TiZrPb₂O₆ [#99] by r2SCAN with the gap of HSE06, with independent particles → largest principal static electronic refractive index n(0) 2.36, single-oscillator energy E_0 7.2 eV
Bi₄Au₃La₃ [#220] by r2SCAN with the gap of HSE06, with independent particles → largest principal static electronic refractive index n(0) 5.08, single-oscillator energy E_0 2.0 eV